{"formula": "tetragonal HfSbBi", "sg": "P4/nmm", "xc": "PET-OMat-S (machine-learned potential)", "cell volume V [Å³]": 158.4, "number of atoms in the cell": 6}
{"formula": "rhombohedral Co4Cu3", "sg": "R-3m", "xc": "PBEsol", "cell volume V (hexagonal axes, Z = 3) [Å³]": 226.7}
{"formula": "cubic Rb3MnH6", "sg": "Fm-3m", "xc": "r2SCAN", "cell volume V (Z = 4) [Å³]": 657.6}
{"formula": "hexagonal KCaCO3F", "sg": "P-6m2", "xc": "vdW-DF-cx", "cell volume V [Å³]": 99.77, "number of formula units Z": 1}
{"formula": "hexagonal Sc2ZnAl3", "sg": "P63/mmc", "xc": "HSE06", "cell volume V [Å³]": 213.9, "number of atoms in the cell": 12, "volume per atom [Å³]": 17.82}
{"formula": "tetragonal NiIn2", "sg": "P4/mmm", "xc": "PET-OMat-S (machine-learned potential)", "cell volume V [Å³]": 60.59, "number of atoms in the cell": 3}
{"formula": "hexagonal InGaTe2", "sg": "P63mc", "xc": "PBE+D3(BJ)", "cell volume V [Å³]": 258.8, "number of formula units Z": 2}
{"formula": "monoclinic MgZn5O6", "sg": "C2", "xc": "PBEsol", "cell volume V (24 atoms) [Å³]": 284.2}
{"formula": "YScCTe", "sg": "P63mc", "xc": "PET-OMAD-S (machine-learned potential)", "cell volume V [Å³]": 156.8, "number of atoms in the cell": 8}
{"formula": "rock-salt ScAs", "xc": "LDA", "cell volume V (8 atoms) [Å³]": 154.4}
{"formula": "triclinic Zn2V2O7", "sg": "P-1", "xc": "r2SCAN", "cell volume V (Z = 2) [Å³]": 257.8, "volume per atom [Å³]": 11.72}
{"formula": "rhombohedral Sr3V2O8", "sg": "R-3m", "xc": "PBEsol", "cell volume V (hexagonal axes) [Å³]": 538.2, "number of atoms in the cell": 39}
{"formula": "monoclinic Ge3Si5", "sg": "Cm", "xc": "PBEsol", "cell volume V [Å³]": 352.1, "number of formula units Z": 2}
{"formula": "LiPtRhO4", "sg": "Imma", "xc": "r2SCAN", "cell volume V (Z = 4) [Å³]": 317.2}
{"formula": "β-Li3PO4", "xc": "PET-MAD-S 1.6 (machine-learned potential)", "cell volume V [Å³]": 152.9, "number of atoms in the cell": 16, "volume per atom [Å³]": 9.558}
{"formula": "Cd5HgS3Te2Se", "sg": "Cm", "xc": "PBEsol", "cell volume V [Å³]": 680.8, "number of atoms in the cell": 24, "volume per atom [Å³]": 28.37}